Al₂₇Cu₈LiAs₁₈Se₁₈ [P-4m2] by r²SCANh => unit cell volume 1601 Å³, number of atoms in the cell 72, volume per atom 22.23 Å³
Sn2S3Se [P2/m] by PET-OMAD-S+D3(BJ) (machine-learned potential) => unit cell volume (12 atoms) 260.0 Å³, volume per atom 21.67 Å³
BiY₂O [P4/nmm] by DFT (r2SCAN) => unit cell volume 178.8 Å³, number of atoms in the cell 8
ordered Ca₀.₅Sr₀.₅O [P4/mmm] by MACE-MPA-0 (machine-learned potential) => unit cell volume (4 atoms) 63.73 Å³
CdAs₂ [P6₃/mmc] by optB86b-vdW => unit cell volume 134.1 Å³, number of formula units Z 2
D022 Al₃V [I4/mmm] by PET-OMAD-S (machine-learned potential) => unit cell volume (8 atoms) 115.1 Å³
DyHgPb [F-43m] by PBEsol+U => unit cell volume 343.4 Å³, number of formula units Z 4
R-Nb₂O₅ by DFT (r2SCAN) => unit cell volume (14 atoms) 196.3 Å³, volume per atom 14.02 Å³
MnSmSi [P4/nmm] by DFT (r2SCAN) => unit cell volume 121.6 Å³, number of atoms in the cell 6
ordered Si₀.₅Sn₀.₅ [I-4m2] by DFT (r2SCAN) => unit cell volume 86.29 Å³, number of atoms in the cell 4
Zn₂KPo₂ [P2₁/c] by DFT (r2SCAN) => unit cell volume (Z = 16) 2531 Å³, volume per atom 31.64 Å³
FeTa2Se6 [P63/mcm] by r²SCAN+rVV10 => unit cell volume (18 atoms) 383.0 Å³